Computed values

| Crystal | Space group | System | Functional | Remark | Result |
|---|---|---|---|---|---|
| Al₂Sc₅LuLa₈O₂₄ | No. 2 | - | DFT (r2SCAN) | - | energy above the lowest-energy combination of other phases 27 meV atom⁻¹ |
| Ag₂CaTe₂ | No. 164 | - | r2SCAN+rVV10 shifted to the HSE06 gap | - | no(589 nm) 3.12; refractive index along the c axis at 589 nm 3.47 |
| PdIr₃ | No. 139 | - | DFT (r2SCAN) | - | Pd-site Vzz -0.99 ×10²¹ V/m²; asymmetry parameter of the electric field gradient at Pd 0.00; Pd NQCC (absolute value) 15.8 MHz; highest NQR transition frequency for Pd 4.73 MHz |
| LaCaSi₃ | No. 63 | - | DFT (r2SCAN) | - | width of the energy range where the principal components of Re ε differ in sign 0.00 eV; absorptive part ε2 of the interband dielectric function averaged from 800 to 2500 nm 33 |
| C₁₄H₁₆Cl₂N₂O₆ | No. 2 | at a pressure of 8 GPa | HSE06+D3(BJ) | - | electron effective mass 4.03 m_e |
| Pb₃Ge₅ | No. 25 | - | DFT-LDA | - | B0 51 GPa |
| Sc2Ag | I4/mmm | - | DFT (r2SCAN) | - | ρλ along the worst axis 31.1 ×10⁻¹⁶ Ω m²; degree of transport spin polarisation -16 % |
| Y4CPS2 | P2/m | - | DFT (r2SCAN) | - | optical reflectivity R at 450 nm 26 %; optical reflectivity R at 550 nm 29 %; optical reflectivity R at 633 nm 26 %; optical reflectivity R at 650 nm 26 % |
| CoLi₂H₂ | No. 139 | double counting: fixed, bands: r2scan, kelvin: 600 | r2SCAN+DMFT at 600 K with a fixed double counting, paramagnetic | - | DMFT-calculated electronic gap of the paramagnet 0.0 eV; largest PM-state long-lived site magnetic moment along one axis calculated with DMFT 0.67 μ_B; largest equal-time local moment ⟨m_z²⟩^(1/2) from dynamical mean-field theory (DMFT) 1.40 μ_B |
| alpha2-GaTi₃ | - | - | DFT (r2SCAN) | - | average Bader volume of Ti 14.0 Å³; average Bader volume of Ga 22.5 Å³ |
| cubic NbNaO₃ | - | at a pressure of 4 GPa | DFT (PBEsol) | doubtful | electron effective mass 0.38 m_e |
| Sn₃Ca₂As | No. 8 | - | hybrid DFT (HSE06) | - | V/N 27.0 Å3/atom |